Calculated properties

* Hg4Zn2S3Se3 (P3m1): LDA unit cell volume 293.2 Å³, number of formula units Z 1
* Fe5Pd (P2/m, #10): MACE-MPA-0 (machine-learned potential) unit cell volume 75.75 Å³, number of formula units Z 1
* Ge4RuCo4Ni (P4/mmm, #123): PBEsol unit cell volume (Z = 1) 118.4 Å³
* antifluorite dirubidium selenide (Fm-3m, #225): PBEsol unit cell volume 502.1 Å³, number of atoms in the cell 12
* MgNiCr2O8 (C2/m, #12): PBEsol unit cell volume (24 atoms) 276.7 Å³, volume per atom 11.53 Å³
* Cd(HSO4)2 (P21/c, #14): r2SCAN+rVV10 unit cell volume (Z = 4) 581.4 Å³, volume per atom 11.18 Å³
* CrFeB3 (Cmcm, #63): r2SCAN unit cell volume 156.8 Å³, number of formula units Z 4, volume per atom 7.840 Å³
* half-Heusler CuMnSb: PBE (remark: not the ground state) unit cell volume (12 atoms) 225.6 Å³
* FeB3O6 (P63/m, #176): r2SCAN+U unit cell volume (20 atoms) 229.4 Å³, volume per atom 11.47 Å³
* KYAs2O7 (C2, #5): r2SCAN+rVV10 unit cell volume (Z = 2) 332.6 Å³, volume per atom 15.12 Å³
* Ba2CuScO4 (P4/mmm, #123): r2SCAN unit cell volume (Z = 1) 135.8 Å³
* neodymium(III) arsenate (I41/a, #88): PET-OMat-S (machine-learned potential) unit cell volume (24 atoms) 313.9 Å³
* Pb5S2Se2Te (Amm2): PBEsol unit cell volume 1140 Å³, number of atoms in the cell 40
* ordered TaTe1.75S0.25 (Pm, #6): rev-vdW-DF2 unit cell volume (12 atoms) 309.2 Å³
* Nb2MoN3 (P-6m2): PBEsol unit cell volume 62.40 Å³, number of atoms in the cell 6
* Li2Sb2O3Te3 (R3, #146): MACE-MPA-0 (machine-learned potential) unit cell volume (hexagonal axes, Z = 3) 670.3 Å³
* C8H10N2 (P21/c, #14): r2SCAN+rVV10 unit cell volume 340.0 Å³, number of atoms in the cell 40
* Ta2Se (P4/nmm): rev-vdW-DF2 unit cell volume 113.3 Å³, number of formula units Z 2
* CaNi3PdB (P6/mmm, #191): r2SCAN unit cell volume (12 atoms) 156.7 Å³
* SnZrS2Te2 (Cm, #8): rev-vdW-DF2 unit cell volume (12 atoms) 342.1 Å³, volume per atom 28.51 Å³
* Rh7Ir (Fm-3m, #225): r2SCAN unit cell volume (32 atoms) 440.6 Å³, volume per atom 13.77 Å³
* Hf2ZrTiO8 (Pmmm, #47): PBEsol unit cell volume 143.3 Å³, number of formula units Z 1
* TiV (P-6m2): MEAM (force field) unit cell volume (2 atoms) 32.77 Å³
* BaSrSn2Se6 (Imm2): PET-MAD-S 1.6 (machine-learned potential) unit cell volume 579.8 Å³, number of formula units Z 2
* Y4Zr5W2C8 (C2/m, #12): r2SCAN unit cell volume (Z = 2) 625.1 Å³
* LaPtP (P63/mmc): r2SCAN+rVV10 unit cell volume (Z = 4) 251.9 Å³, volume per atom 20.99 Å³
* orthorhombic SiS2 (Ibam): BEEF-vdW unit cell volume (Z = 4) 336.0 Å³, volume per atom 28.00 Å³
* BaSnN2 (R-3m): r2SCAN unit cell volume (hexagonal axes, Z = 3) 191.0 Å³
* ZrIrSn (P-62c, #190): rVV10 unit cell volume (Z = 6) 358.7 Å³
* SrIr2B2 (I4/mmm, #139): PBE unit cell volume (10 atoms) 165.0 Å³
* CsRh2As2 (I4/mmm, #139): r2SCAN+rVV10 unit cell volume (10 atoms) 234.5 Å³
* Sr5PdPt (P21/m): r2SCAN unit cell volume (14 atoms) 535.2 Å³